Computed values

ZnGeO3 (space group Pnma), (001) surface, 10.0 Å film by DFT-PBEsol => surface electron affinity (EA) 5.72 eV
orthorhombic perovskite NdTiO3, (010) surface, half a plane of NdO termination above O, from the bulk band edges by r2SCAN+U (remark: 4f levels left out) => surface electron affinity (EA) 1.30 eV
NiSi3P4 (space group I-42m), (110) surface, ending in NiSiP2 over Si2P2, from the bulk band edges by DFT-r2SCAN => surface electron affinity (EA) 4.84 eV
orthorhombic Sr2SnS5 (space group P21212), (010) surface, S termination above SrS, from the bulk band edges by DFT-HSE06 => surface electron affinity (EA) 4.00 eV
orthorhombic Mg4Se3S (space group Pmn21), (100) surface, Mg2SeS termination above Mg2Se2, from the bulk band edges by r2SCAN+rVV10 => surface electron affinity (EA) 3.03 eV
wurtzite-stannite Cu2HgSiS4, (110) surface, HgS termination above CuS, from the bulk band edges by DFT-HSE06 => surface electron affinity (EA) 3.99 eV
PtSnO4 (space group I41md), (100) surface, ending in O over PtSnO2, from the bulk band edges by DFT-r2SCAN => surface electron affinity (EA) 5.79 eV
Bi2OSF2 (space group Pmc21), (110) surface, 6.9 Å film by HISS+SOC => surface electron affinity (EA) 4.35 eV
LaMoO4 (space group Cmcm), (110) surface, ending in 2 O over Mo, from the bulk band edges by r2SCAN+U => surface electron affinity (EA) 3.71 eV
orthorhombic Sr2ZnHfS5 (space group Cmc21), (010) surface, half a plane of S termination above Zn, S, Sr, Sr, S, S and Hf, from the bulk band edges by DFT-r2SCAN => surface electron affinity (EA) 5.11 eV
Cs2CoO3 (space group Cmce), (001) surface, ending in half a plane of O over Co, from the bulk band edges by r2SCAN+U => surface electron affinity (EA) 2.73 eV
BaS2 (space group C2/c), (010) surface, 9.4 Å film by rev-vdW-DF2 => surface electron affinity (EA) 2.88 eV
SnTa2O6 (space group C2/c), (110) surface, ending in half a plane of O over Ta, 2 O, Sn, O, O and O, from the bulk band edges by DFT-r2SCAN => surface electron affinity (EA) 3.35 eV
monoclinic Mn5O8 (space group C2/m), (100) surface, Mn termination above 4 O, from the bulk band edges by DFT-HSE06 => surface electron affinity (EA) 2.82 eV
orthorhombic Ag3PSe4 (space group Pmn21), (100) surface, 7.8 Å thick layer by DFT-HSE06 => surface electron affinity (EA) 3.59 eV
half-Heusler TiCoSb (space group F-43m), (111) surface, Sb termination above Co, from the bulk band edges by DFT-r2SCAN => surface electron affinity (EA) 3.84 eV